DFT results

When Mo1 Si16 Ta7 (P222) is calculated with r2SCAN, the unit cell volume (24 atoms) is 346.3 Å³. When B2 S4 Sr1 (I4/m) is calculated with PBEsol+D3, the unit cell volume (14 atoms) is 255.3 Å³. We ran r2SCAN on Ta8W11SnBi (P4mm) and found that its unit-cell volume (21 atoms) is 374.2 Å³. We ran r2SCAN+rVV10 on Tl2ThTe3 (C2/m) and found that its unit cell volume (24 atoms) is 885.1 Å³. We ran GFN1-xTB (tight binding) on Al1 As2 B5 N4 (R3) and found that its unit-cell volume (hexagonal axes, 36 atoms) is 341.3 Å³. We ran PET-OMat-S (machine-learned potential) on Nd4 O8 Pb1 Sr1 (Amm2) and found that its unit cell volume (28 atoms) is 479.6 Å³. When A15 Ti3Ir is calculated with SCAN, the volume of the conventional unit cell (Z = 2) is 123.4 Å³. When Al1 In1 P2 (P-4m2) is calculated with GFN1-xTB (tight binding), the unit cell volume is 95.00 Å³, the number of atoms in the cell is 4 and the volume per atom is 23.75 Å³. We ran PBE+D3(BJ) on Re2 S3 Se1 (P-6m2) and found that its volume of the unit cell is 208.3 Å³, its number of formula units Z is 2 and its volume per atom is 17.36 Å³. We ran PBEsol on Au1 Eu1 P1 (I-4m2) and found that its cell volume (12 atoms) is 255.4 Å³ and its volume per atom is 21.28 Å³. We ran SCAN on GeO2 (I41/amd) and found that its unit cell volume is 124.4 Å³ and its number of atoms in the cell is 12. We ran r2SCAN on Cl1 F3 Pd1 Rb2 (Amm2) and found that its cell volume V is 314.0 Å³ and its number of atoms in the cell is 14. When Cd2 S1 Te1 (Cm) is calculated with r2SCAN, the unit cell volume (32 atoms) is 960.4 Å³. When Sc2Zr3N4 (R-3m) is calculated with r2SCAN, the volume of the unit cell (hexagonal axes) is 354.0 Å³ and the number of formula units Z is 3. When Au1 Cu3 Pd1 (Cm) is calculated with r2SCAN, the volume of the conventional unit cell is 135.1 Å³, the number of atoms in the cell is 10 and the volume per atom is 13.51 Å³. When La1 Li1 S2 (R-3m) is calculated with r2SCAN+rVV10, the volume of the conventional unit cell (hexagonal axes) is 274.2 Å³ and the number of atoms in the cell is 12.